Computed values

Bi2(SeO3)3 in P21/c, Sn on Bi's site, site 4e at 0.33 0.13 0.69 | HSE | transition level above valence band (+1/-1): 2.45 eV | transition level below conduction band (+1/-1): 2.33 eV
C8H10CdK2N2 in #15 | r2SCAN+rVV10 | elastic constant (C46): 1.1 GPa
Ba2AgSn2 in C2/m | r²SCAN (remark: metallic, and in good metals electrons carry most of the heat) | bulk over shear modulus: 1.80 | longitudinal sound speed: 3.01 km/s | transverse sound speed: 1.70 km/s | mean sound speed: 1.89 km/s | Debye temperature: 171 K | minimum lattice thermal conductivity: 0.33 W/(m K)
Ca5Ag5Zn2 in C2/m | r²SCAN | mean Bader charge (Ca): 1.36 e | mean Bader charge (Ag): -1.16 e | mean Bader charge (Zn): -0.50 e
C8H8Cl4N4Pt in #64 | r2SCAN+rVV10 | hole mass (along b): 3.5 m_e | hole mass (along a): 5.0 m_e | hole mass (along c): 7.9 m_e
LiSeH·H2O in #12 | r2SCAN+rVV10 | hole mass (at 24° from the normal to the ab plane): 0.88 m_e | hole mass (at 3° from [10−1]): 1.5 m_e | hole mass (along b): 3.9 m_e
InTmBa2Se5 in #36 | r2SCAN+rVV10 | vibrational free energy (50 K): 21 meV/atom | vibrational free energy (100 K): 14 meV/atom | vibrational free energy (200 K): -12 meV/atom | vibrational free energy (298 K): -51 meV/atom | vibrational free energy (600 K): -213 meV/atom | vibrational free energy (1000 K): -487 meV/atom
Hf4CN2 in #12 | r²SCAN | mean Bader charge (Hf): 1.55 e | mean Bader charge (C): -2.31 e | mean Bader charge (N): -1.94 e